Computed values

r2SCAN run on orthorhombic LaRu2SbN (space group Cmcm, orthorhombic) finished: modulus of elasticity in shear = 57.0 GPa, Young modulus = 152 GPa, Poisson's ratio (μ) = 0.33, mass per unit volume = 8.78 g cm⁻³, inverse volume compressibility = 148 GPa, universal anisotropy = 0.21
r2SCAN run on tetragonal Rh2PdGa3 (space group P4/mmm, tetragonal) finished: modulus of elasticity in shear = 51.0 GPa, Young modulus = 140 GPa, Poisson's ratio (μ) = 0.37, mass per unit volume = 10.4 g cm⁻³, inverse volume compressibility = 186 GPa, universal anisotropy = 1.5
r2SCAN run on tetragonal Fe3PtAl4 (space group P4/mmm, tetragonal) finished: modulus of elasticity in shear = 87.5 GPa, Young modulus = 217 GPa, Poisson's ratio (μ) = 0.24, mass per unit volume = 7.63 g cm⁻³, inverse volume compressibility = 138 GPa, universal anisotropy = 0.82
r2SCAN run on orthorhombic LiRhSnO4 (space group Imma, orthorhombic) finished: modulus of elasticity in shear = 61.4 GPa, Young modulus = 157 GPa, Poisson's ratio (μ) = 0.28, mass per unit volume = 5.93 g cm⁻³, inverse volume compressibility = 117 GPa, universal anisotropy = 0.18
r2SCAN run on orthorhombic Y6Rh2Al (space group Immm, orthorhombic) finished: modulus of elasticity in shear = 30.2 GPa, Young modulus = 78.5 GPa, Poisson's ratio (μ) = 0.30, mass per unit volume = 5.50 g cm⁻³, inverse volume compressibility = 65.2 GPa, universal anisotropy = 0.09
r2SCAN run on triclinic Y2Mo3O12 (space group P-1, triclinic) finished: modulus of elasticity in shear = 34 GPa, Young modulus = 89 GPa
r2SCAN+rVV10 run on rhombohedral Y8P3Te3Se (space group R-3m, rhombohedral) finished: modulus of elasticity in shear = 45.3 GPa, Young modulus = 113 GPa, Poisson's ratio (μ) = 0.24, mass per unit volume = 5.27 g cm⁻³, inverse volume compressibility = 72.9 GPa, universal anisotropy = 0.94
r2SCAN run on orthorhombic Mo5GaC2 (space group Immm, orthorhombic) finished: modulus of elasticity in shear = 116 GPa, Young modulus = 305 GPa
r2SCAN run on orthorhombic Sr3Au4Si4 (space group Immm, orthorhombic) finished: modulus of elasticity in shear = 35.8 GPa, Young modulus = 93.4 GPa, Poisson's ratio (μ) = 0.30, mass per unit volume = 7.89 g cm⁻³, inverse volume compressibility = 76.7 GPa, universal anisotropy = 0.22
r2SCAN+U run on rhombohedral Sr6Ni5O15 (space group R32, rhombohedral) finished: modulus of elasticity in shear = 56.4 GPa, Young modulus = 146 GPa, Poisson's ratio (μ) = 0.29, mass per unit volume = 5.46 g cm⁻³, inverse volume compressibility = 115 GPa, universal anisotropy = 0.66
r2SCAN run on tetragonal TiAuGa2 (space group P4/mmm, tetragonal) finished: modulus of elasticity in shear = 51.0 GPa, Young modulus = 136 GPa, Poisson's ratio (μ) = 0.33, mass per unit volume = 10 g cm⁻³, inverse volume compressibility = 131 GPa, universal anisotropy = 0.18
r2SCAN run on La3Mg2Al7 (space group R-3m) finished: modulus of elasticity in shear = 51.6 GPa, Young modulus = 123 GPa, Poisson's ratio (μ) = 0.19, mass per unit volume = 4.11 g cm⁻³, inverse volume compressibility = 66.7 GPa, universal anisotropy = 0.02
r2SCAN run on monoclinic Sc3CoAl (space group C2/m, monoclinic) finished: modulus of elasticity in shear = 34.8 GPa, Young modulus = 90.2 GPa, Poisson's ratio (μ) = 0.29, mass per unit volume = 3.84 g cm⁻³, inverse volume compressibility = 71.9 GPa, universal anisotropy = 1.8
r2SCAN+rVV10 run on GaAl2SnSe6 (space group C2/c) finished: modulus of elasticity in shear = 11.0 GPa, Young modulus = 27.7 GPa, Poisson's ratio (μ) = 0.25, mass per unit volume = 4.36 g cm⁻³, inverse volume compressibility = 16.3 GPa, universal anisotropy = 1.3
r2SCAN+rVV10 run on orthorhombic Rb4Au2SbP (space group Amm2, orthorhombic) finished: modulus of elasticity in shear = 7.7 GPa, Young modulus = 20.6 GPa, Poisson's ratio (μ) = 0.34, mass per unit volume = 5.48 g cm⁻³, inverse volume compressibility = 20.1 GPa, universal anisotropy = 3.3
r2SCAN run on rhombohedral RhTi3S6 (space group R-3, rhombohedral) finished: modulus of elasticity in shear = 59.4 GPa, Young modulus = 145 GPa, Poisson's ratio (μ) = 0.22, mass per unit volume = 4.22 g cm⁻³, inverse volume compressibility = 87.2 GPa, universal anisotropy = 0.04
r2SCAN run on NiRh3Zn4 (space group P4/mmm) finished: modulus of elasticity in shear = 80.7 GPa, Young modulus = 212 GPa, Poisson's ratio (μ) = 0.31, mass per unit volume = 10.1 g cm⁻³, inverse volume compressibility = 189 GPa, universal anisotropy = 0.92
r2SCAN run on trigonal AgPd2Se3 (space group P-3m1, trigonal) finished: modulus of elasticity in shear = 19 GPa, Young modulus = 52 GPa
r2SCAN run on tetragonal TiNi5Ge (space group P4/mmm, tetragonal) finished: modulus of elasticity in shear = 80.1 GPa, Young modulus = 210 GPa, Poisson's ratio (μ) = 0.31, mass per unit volume = 8.09 g cm⁻³, inverse volume compressibility = 189 GPa, universal anisotropy = 0.47
r2SCAN run on cubic Ti3SnO (space group Pm-3m, cubic) finished: modulus of elasticity in shear = 76 GPa, Young modulus = 191 GPa
r2SCAN run on orthorhombic ReIrAl4 (space group Cmmm, orthorhombic) finished: modulus of elasticity in shear = 144.9 GPa, Young modulus = 349 GPa
r2SCAN run on CuRuF7 (space group Imma) finished: modulus of elasticity in shear = 12.6 GPa, Young modulus = 31.1 GPa, Poisson's ratio (μ) = 0.23, mass per unit volume = 3.72 g cm⁻³, inverse volume compressibility = 9.8 GPa, universal anisotropy = 5.4
r2SCAN run on Ti2CrPt (space group P4/mmm) finished: modulus of elasticity in shear = 73.8 GPa, Young modulus = 194 GPa, Poisson's ratio (μ) = 0.31, mass per unit volume = 9.68 g cm⁻³, inverse volume compressibility = 170 GPa, universal anisotropy = 0.10
r2SCAN+rVV10 run on rhombohedral Bi3Sb (space group R3m, rhombohedral) finished: modulus of elasticity in shear = 18.7 GPa, Young modulus = 47.7 GPa, Poisson's ratio (μ) = 0.28, mass per unit volume = 9.06 g cm⁻³, inverse volume compressibility = 32.5 GPa, universal anisotropy = 2.4